[r²SCAN] CoIn4 (space group Im-3m): cell volume V (Z = 2) = 229.5 Å³